Simulation summary

Q: What does r2SCAN+SOC give for n-type carriers in hexagonal TiS₂ (space group P6₃mc) (remark: The undoped crystal's own electrons and holes change the coefficient by 10 μV/K or more up to 10¹⁹ per cm³ at 300 K, up to 10²⁰ at 600 K and up to 10²¹ at 900 K, and the second set's often at heavier doping and lower temperature too. Those values, of which some even have their sign reversed, hang on the gap, and on giving electrons and holes the same relaxation time. r2SCAN usually makes a gap too narrow. HSE06 gives these bands a gap of 0.68 eV)?
A: The Seebeck coefficient at 300 K and a carrier concentration of 1e+18 cm⁻³ is -61 μV K⁻¹, the Seebeck coefficient at 300 K and a carrier concentration of 1e+19 cm⁻³ is -464 μV K⁻¹, the Seebeck coefficient at 300 K and a carrier concentration of 1e+20 cm⁻³ is -296 μV K⁻¹ and the Seebeck coefficient at 300 K and a carrier concentration of 1e+21 cm⁻³ is -112 μV K⁻¹.

Task: estimate the r2SCAN+SOC result for n-type carriers in monoclinic BaAsSe₂ (space group C2).
Answer: Seebeck coefficient at 300 K and a carrier concentration of 1e+18 cm⁻³ -462 μV K⁻¹, Seebeck coefficient at 300 K and a carrier concentration of 1e+19 cm⁻³ -268 μV K⁻¹, Seebeck coefficient at 300 K and a carrier concentration of 1e+20 cm⁻³ -104 μV K⁻¹ and Seebeck coefficient at 300 K and a carrier concentration of 1e+21 cm⁻³ -33 μV K⁻¹

Q: What does HSE06+SOC give for p-type transport in trigonal RhYTeO₆ (space group P-31c) (remark: The holes are so heavy that they may hop rather than move in bands, which the calculation assumes)?
A: The Seebeck coefficient at 300 K and a carrier concentration of 1e+18 cm⁻³ is 816 μV K⁻¹, the Seebeck coefficient at 300 K and a carrier concentration of 1e+19 cm⁻³ is 617 μV K⁻¹, the Seebeck coefficient at 300 K and a carrier concentration of 1e+20 cm⁻³ is 419 μV K⁻¹ and the Seebeck coefficient at 300 K and a carrier concentration of 1e+21 cm⁻³ is 220 μV K⁻¹.

Task: estimate the HSE06+SOC result for holes in stibnite Sb2S3 (space group Pnma).
Answer: Seebeck coefficient at 300 K and a carrier concentration of 1e+18 cm⁻³ 474 μV K⁻¹, Seebeck coefficient at 300 K and a carrier concentration of 1e+19 cm⁻³ 285 μV K⁻¹, Seebeck coefficient at 300 K and a carrier concentration of 1e+20 cm⁻³ 150 μV K⁻¹ and Seebeck coefficient at 300 K and a carrier concentration of 1e+21 cm⁻³ 64 μV K⁻¹

Q: What does r2SCAN+SOC give for n-type carriers in orthorhombic Cu₂GeO₃ (space group Imm2) (remark: The undoped crystal's own electrons and holes change the coefficient by 10 μV/K or more up to 10¹⁹ per cm³ at 300 K, up to 10²⁰ at 600 K and up to 10²⁰ at 900 K, and the second set's often at heavier doping and lower temperature too. Those values hang on the gap, and on giving electrons and holes the same relaxation time. r2SCAN can close a real gap. HSE06 gives these bands a gap of 1.30 eV)?
A: The Seebeck coefficient at 300 K and a carrier concentration of 1e+18 cm⁻³ is -79 μV K⁻¹, the Seebeck coefficient at 300 K and a carrier concentration of 1e+19 cm⁻³ is -86 μV K⁻¹ and the Seebeck coefficient at 300 K and a carrier concentration of 1e+20 cm⁻³ is -55 μV K⁻¹.

Task: estimate the r2SCAN+SOC result for p-type transport in monoclinic ScLaGeO₅ (space group C2/c).
Answer: Seebeck coefficient at 300 K and a carrier concentration of 1e+18 cm⁻³ 637 μV K⁻¹, Seebeck coefficient at 300 K and a carrier concentration of 1e+19 cm⁻³ 440 μV K⁻¹, Seebeck coefficient at 300 K and a carrier concentration of 1e+20 cm⁻³ 257 μV K⁻¹ and Seebeck coefficient at 300 K and a carrier concentration of 1e+21 cm⁻³ 139 μV K⁻¹

Q: What does r2SCAN+SOC give for n-type carriers in rock-salt BiLu (remark: The undoped crystal's own electrons and holes change the coefficient by 10 μV/K or more up to 10²¹ per cm³ at 300 K, up to 10²¹ at 600 K and up to 10²¹ at 900 K, and the second set's often at heavier doping and lower temperature too. Those values hang on the overlap, and on giving electrons and holes the same relaxation time. r2SCAN can close a real gap. HSE06 gives these bands no gap)?
A: The Seebeck coefficient at 300 K and a carrier concentration of 1e+18 cm⁻³ is -6 μV K⁻¹, the Seebeck coefficient at 300 K and a carrier concentration of 1e+19 cm⁻³ is -6 μV K⁻¹, the Seebeck coefficient at 300 K and a carrier concentration of 1e+20 cm⁻³ is -7 μV K⁻¹ and the Seebeck coefficient at 300 K and a carrier concentration of 1e+21 cm⁻³ is -8 μV K⁻¹.

Q: What does HSE06+SOC give for p-type transport in monoclinic SnGa₄S₇ (space group Pc)?
A: The Seebeck coefficient at 300 K and a carrier concentration of 1e+18 cm⁻³ is 564 μV K⁻¹, the Seebeck coefficient at 300 K and a carrier concentration of 1e+19 cm⁻³ is 367 μV K⁻¹, the Seebeck coefficient at 300 K and a carrier concentration of 1e+20 cm⁻³ is 182 μV K⁻¹ and the Seebeck coefficient at 300 K and a carrier concentration of 1e+21 cm⁻³ is 64 μV K⁻¹.

Task: estimate the HSE06+SOC result for n-type carriers in monoclinic Al₄BaO₇ (space group C2/c).
Answer: Seebeck coefficient at 300 K and a carrier concentration of 1e+18 cm⁻³ -384 μV K⁻¹, Seebeck coefficient at 300 K and a carrier concentration of 1e+19 cm⁻³ -196 μV K⁻¹ and Seebeck coefficient at 300 K and a carrier concentration of 1e+20 cm⁻³ -59 μV K⁻¹

Task: estimate the r2SCAN+SOC result for holes in antifluorite Rb2O (space group Fm-3m).
Answer: Seebeck coefficient at 300 K and a carrier concentration of 1e+18 cm⁻³ 831 μV K⁻¹, Seebeck coefficient at 300 K and a carrier concentration of 1e+19 cm⁻³ 632 μV K⁻¹, Seebeck coefficient at 300 K and a carrier concentration of 1e+20 cm⁻³ 435 μV K⁻¹ and Seebeck coefficient at 300 K and a carrier concentration of 1e+21 cm⁻³ 243 μV K⁻¹

Q: What does r2SCAN+SOC give for p-type transport in monoclinic CoGeS (space group P2₁/c) (remark: The undoped crystal's own electrons and holes change the coefficient by 10 μV/K or more up to 10¹⁸ per cm³ at 300 K, up to 10²⁰ at 600 K and up to 10²⁰ at 900 K, and the second set's often at heavier doping and lower temperature too. Those values hang on the gap, and on giving electrons and holes the same relaxation time. r2SCAN usually makes a gap too narrow. HSE06 gives these bands a gap of 0.39 eV)?
A: The Seebeck coefficient at 300 K and a carrier concentration of 1e+18 cm⁻³ is 318 μV K⁻¹, the Seebeck coefficient at 300 K and a carrier concentration of 1e+19 cm⁻³ is 326 μV K⁻¹, the Seebeck coefficient at 300 K and a carrier concentration of 1e+20 cm⁻³ is 160 μV K⁻¹ and the Seebeck coefficient at 300 K and a carrier concentration of 1e+21 cm⁻³ is 54 μV K⁻¹.

Task: estimate the HSE06+SOC result for n-type carriers in calcium ferrite-type Al₂CaO₄ (space group Pnma).
Answer: Seebeck coefficient at 300 K and a carrier concentration of 1e+18 cm⁻³ -492 μV K⁻¹, Seebeck coefficient at 300 K and a carrier concentration of 1e+19 cm⁻³ -296 μV K⁻¹, Seebeck coefficient at 300 K and a carrier concentration of 1e+20 cm⁻³ -123 μV K⁻¹ and Seebeck coefficient at 300 K and a carrier concentration of 1e+21 cm⁻³ -32 μV K⁻¹

Q: What does r2SCAN+SOC give for p-type transport in orthorhombic TiO₂ (space group Pnma)?
A: The Seebeck coefficient at 300 K and a carrier concentration of 1e+18 cm⁻³ is 728 μV K⁻¹, the Seebeck coefficient at 300 K and a carrier concentration of 1e+19 cm⁻³ is 530 μV K⁻¹, the Seebeck coefficient at 300 K and a carrier concentration of 1e+20 cm⁻³ is 334 μV K⁻¹ and the Seebeck coefficient at 300 K and a carrier concentration of 1e+21 cm⁻³ is 156 μV K⁻¹.

Task: estimate the r2SCAN+SOC result for electrons in Sc4In2O9 (space group P-3c1).
Answer: Seebeck coefficient at 300 K and a carrier concentration of 1e+18 cm⁻³ -408 μV K⁻¹, Seebeck coefficient at 300 K and a carrier concentration of 1e+19 cm⁻³ -217 μV K⁻¹ and Seebeck coefficient at 300 K and a carrier concentration of 1e+20 cm⁻³ -76 μV K⁻¹

Task: estimate the r2SCAN+SOC result for p-type transport in rhombohedral Tb(HCO₂)₃ (space group R3m).
Answer: Seebeck coefficient at 300 K and a carrier concentration of 1e+18 cm⁻³ 790 μV K⁻¹, Seebeck coefficient at 300 K and a carrier concentration of 1e+19 cm⁻³ 591 μV K⁻¹, Seebeck coefficient at 300 K and a carrier concentration of 1e+20 cm⁻³ 393 μV K⁻¹ and Seebeck coefficient at 300 K and a carrier concentration of 1e+21 cm⁻³ 193 μV K⁻¹

Q: What does r2SCAN+SOC give for n-type carriers in orthorhombic ZnMgSe₂ (space group Pmc2₁)?
A: The Seebeck coefficient at 300 K and a carrier concentration of 1e+18 cm⁻³ is -276 μV K⁻¹, the Seebeck coefficient at 300 K and a carrier concentration of 1e+19 cm⁻³ is -108 μV K⁻¹ and the Seebeck coefficient at 300 K and a carrier concentration of 1e+20 cm⁻³ is -28 μV K⁻¹.